Calculated properties

HSE06 hybrid DFT predicts that Ta₂MoN₃ (space group R32, rhombohedral) (ε_[0001] = +2%, uniaxial) has a lowest ω_opt(Γ) (< 0 if imaginary) of 170.4 cm^-1.

MACE-MPA-0 (machine-learned potential) gives Ni₇Ag (space group Fm3̄m, cubic) a lowest ω_opt(Γ) (< 0 if imaginary) of 97.84 cm^-1.

DFT (PBEsol) gives Li2GaScO4 (space group I-4) a lowest ω_opt(Γ) (< 0 if imaginary) of 203.7 cm^-1.

HISS predicts that CaAg₂ (space group Imma, orthorhombic) ((010) biaxial strain, ε = +3%) has a lowest ω_opt(Γ) (< 0 if imaginary) of 56.63 cm^-1.